Q: What does r2SCAN meta-GGA give for Ta₃Fe₅B₂ (#127)?
A: The plasma frequency is 2.54 eV, the rms Fermi velocity is 3.04 ×10⁵ m/s, the resistivity times mean free path is 26.1 ×10⁻¹⁶ Ω m², the lowest plasma frequency is 1.28 eV, the highest plasma frequency is 4.02 eV and the resistivity times mean free path along best axis is 11.7 ×10⁻¹⁶ Ω m².

Q: What does r2SCAN meta-GGA give for ordered Ba₀.₅Sr₀.₅GaAl (#99)?
A: The plasma frequency is 2.49 eV, the rms Fermi velocity is 6.25 ×10⁵ m/s, the resistivity times mean free path is 53.7 ×10⁻¹⁶ Ω m², the lowest plasma frequency is 0.91 eV, the highest plasma frequency is 2.99 eV and the resistivity times mean free path along best axis is 38.6 ×10⁻¹⁶ Ω m².

Q: What does r2SCAN meta-GGA give for Pt₉Sn₂Bi (#123)?
A: The plasma frequency is 2.56 eV, the rms Fermi velocity is 3.86 ×10⁵ m/s, the resistivity times mean free path is 30.5 ×10⁻¹⁶ Ω m², the lowest plasma frequency is 1.93 eV, the highest plasma frequency is 2.83 eV and the resistivity times mean free path along best axis is 25.2 ×10⁻¹⁶ Ω m².

Task: estimate the r2SCAN meta-GGA result for Sc₆Rh₅Ir (#65).
Answer: plasma frequency 3.96 eV, rms Fermi velocity 5.95 ×10⁵ m/s, resistivity times mean free path 20.4 ×10⁻¹⁶ Ω m², lowest plasma frequency 3.87 eV, highest plasma frequency 4.00 eV and resistivity times mean free path along best axis 19.8 ×10⁻¹⁶ Ω m²

Task: estimate the r2SCAN meta-GGA result for MnPdZnGa (#216).
Answer: plasma frequency 6.64 eV, rms Fermi velocity 8.41 ×10⁵ m/s, resistivity times mean free path 10.5 ×10⁻¹⁶ Ω m² and spin polarisation of current 64 %

Q: What does r2SCAN meta-GGA give for Ca₂Pt₃CuSn₄ (#115)?
A: The plasma frequency is 4.80 eV, the rms Fermi velocity is 6.86 ×10⁵ m/s, the resistivity times mean free path is 15.1 ×10⁻¹⁶ Ω m², the lowest plasma frequency is 3.22 eV, the highest plasma frequency is 5.42 eV and the resistivity times mean free path along best axis is 11.8 ×10⁻¹⁶ Ω m².

Task: estimate the r2SCAN meta-GGA result for Th3Au4 (R-3).
Answer: plasma frequency 2.14 eV, rms Fermi velocity 2.20 ×10⁵ m/s, resistivity times mean free path 26.1 ×10⁻¹⁶ Ω m², lowest plasma frequency 1.94 eV, highest plasma frequency 2.24 eV and resistivity times mean free path along best axis 24.7 ×10⁻¹⁶ Ω m²

Q: What does r2SCAN meta-GGA give for ScMg2Sn (P4/mmm)?
A: The plasma frequency is 4.60 eV, the rms Fermi velocity is 7.11 ×10⁵ m/s, the resistivity times mean free path is 17.1 ×10⁻¹⁶ Ω m², the lowest plasma frequency is 4.36 eV, the highest plasma frequency is 4.72 eV and the resistivity times mean free path along best axis is 16.7 ×10⁻¹⁶ Ω m².

Task: estimate the r2SCAN meta-GGA result for La₂Ta₂O₅Se₂ (#139).
Answer: plasma frequency 2.68 eV, rms Fermi velocity 4.13 ×10⁵ m/s, resistivity times mean free path 31.4 ×10⁻¹⁶ Ω m², lowest plasma frequency 0.76 eV, highest plasma frequency 3.24 eV and resistivity times mean free path along best axis 22.3 ×10⁻¹⁶ Ω m²

Task: estimate the r2SCAN meta-GGA result for YCo₃C (#221).
Answer: plasma frequency 2.90 eV, rms Fermi velocity 3.24 ×10⁵ m/s, resistivity times mean free path 21.4 ×10⁻¹⁶ Ω m² and spin polarisation of current 21 %

Q: What does r2SCAN meta-GGA give for MgPd₃ (#194)?
A: The plasma frequency is 4.61 eV, the rms Fermi velocity is 3.16 ×10⁵ m/s, the resistivity times mean free path is 9.31 ×10⁻¹⁶ Ω m², the lowest plasma frequency is 3.85 eV, the highest plasma frequency is 4.94 eV and the resistivity times mean free path along best axis is 8.84 ×10⁻¹⁶ Ω m².

Task: estimate the r2SCAN meta-GGA result for WPd₆Au (#123).
Answer: plasma frequency 3.31 eV, rms Fermi velocity 4.40 ×10⁵ m/s, resistivity times mean free path 22.4 ×10⁻¹⁶ Ω m², lowest plasma frequency 1.66 eV, highest plasma frequency 3.88 eV and resistivity times mean free path along best axis 16.5 ×10⁻¹⁶ Ω m²

Task: estimate the r2SCAN meta-GGA result for quaternary Heusler CrFeCoGa (#216).
Answer: plasma frequency 1.27 eV, rms Fermi velocity 1.49 ×10⁵ m/s, resistivity times mean free path 50.3 ×10⁻¹⁶ Ω m² and spin polarisation of current 14 %

Q: What does r2SCAN meta-GGA give for GdPuMn2As2O2 (P4mm)?
A: The plasma frequency is 0.26 eV, the rms Fermi velocity is 0.77 ×10⁵ m/s, the resistivity times mean free path is 684 ×10⁻¹⁶ Ω m², the lowest plasma frequency is 0.09 eV, the highest plasma frequency is 0.31 eV and the resistivity times mean free path along best axis is 494 ×10⁻¹⁶ Ω m².

Q: What does r2SCAN meta-GGA give for Sc₂PdGe (#11)?
A: The plasma frequency is 1.76 eV, the rms Fermi velocity is 3.76 ×10⁵ m/s, the resistivity times mean free path is 69.0 ×10⁻¹⁶ Ω m², the lowest plasma frequency is 0.80 eV, the highest plasma frequency is 2.72 eV and the resistivity times mean free path along best axis is 34.2 ×10⁻¹⁶ Ω m².

Q: What does r2SCAN meta-GGA give for AuGe (#194)?
A: The plasma frequency is 7.51 eV, the rms Fermi velocity is 11.4 ×10⁵ m/s, the resistivity times mean free path is 10.1 ×10⁻¹⁶ Ω m², the lowest plasma frequency is 7.11 eV, the highest plasma frequency is 7.70 eV and the resistivity times mean free path along best axis is 9.59 ×10⁻¹⁶ Ω m².